DFT results

According to r²SCAN, Ta2RuPd6 (C2/m, #12) has a wavelength of the dip in reflectivity of 410 nm and a reflectivity at the bottom of the spectral dip of 56 %.